Computed values

crystal  symmetry  theory  result
TiCu4Sn  F-43m  DFT-r2SCAN  unscreened plasma energy of free electrons 2.33 eV; lowest plasmon 14.24 eV; plasmonic quality −ε1/ε2 at 633 nm 0.48; sunlight absorbed by an opaque piece 37 %; daylight through a 10 nm film 16 %; mean interband ε2 from 800 to 2500 nm 37
Sr5Al5Ge  P-6m2  DFT-r2SCAN  volume 28.0 Å³/atom